DFT results

With DFT (PBE), we obtain for cobalt triantimonide skutterudite a volume of the conventional unit cell of 757.9 Å³ and a number of atoms in the cell of 32. With PET-OMAD-S (machine-learned potential), we obtain for CuZn<sub>2</sub>Si [#25] a volume of the conventional unit cell of 53.49 Å³ and a number of atoms in the cell of 4. With r2SCAN+rVV10, we obtain for PaOF3 [Cm] a volume of the conventional unit cell (Z = 2) of 131.4 Å³ and a volume per atom of 13.14 Å³. Calculations on Hf<sub>2</sub>ZrTa<sub>3</sub>Mn<sub>6</sub> [#65] with PET-OMat-S (machine-learned potential) yield a volume of the conventional unit cell of 361.4 Å³ and a number of formula units Z of 2. With r2SCAN+rVV10, we obtain for YCr2As3 [R-3c] a volume of the conventional unit cell (hexagonal axes, Z = 6) of 704.5 Å³. With SevenNet-0 (machine-learned potential), we obtain for Mg2SeTe [P3m1] a volume of the conventional unit cell of 121.9 Å³, a number of atoms in the cell of 4 and a volume per atom of 30.48 Å³. With DFT (LDA), we obtain for Li2BaTiO4 [I-42m] a volume of the conventional unit cell (16 atoms) of 200.8 Å³ and a volume per atom of 12.55 Å³. Calculations on corundum-type Mg<sub>4</sub>Ta<sub>2</sub>O<sub>9</sub> with DFT (r2SCAN) yield a volume of the conventional unit cell (30 atoms) of 322.8 Å³ and a volume per atom of 10.76 Å³.